When Fe2SrGe2O7 (Cmcm) is calculated with PBE+U, the magnetic moment is 0.00 μB/formula unit.
We ran HSE06+D3 on ZnYAsO (P4/nmm) and found that its magnetic moment is 0.00 μB/formula unit.